First-principles data

Pnnm CaCl2(010) on R-3m B6P(10-11), fit 2 by r²SCAN+rVV10 with HSE06 band edges → valence band offset of the film with respect to the substrate -2.71 eV, conduction band offset of the film with respect to the substrate 1.13 eV
Immm Na2PtO2(001) on P21/m TiS3(001), fit 2 by r²SCAN+rVV10 with HSE06 band edges → valence band offset of the film with respect to the substrate -0.109 eV, conduction band offset of the film with respect to the substrate 1.99 eV
Fm-3m PbS (100)/F-43m CdS (100) stack by r²SCAN+rVV10 with HSE06 band edges → valence band offset of the film with respect to the substrate 1.49 eV
P212121 KAs (001)/Fd-3m Ge (100) stack by r²SCAN+rVV10 with HSE06 band edges → valence band offset of the film with respect to the substrate -0.643 eV, conduction band offset of the film with respect to the substrate 0.0319 eV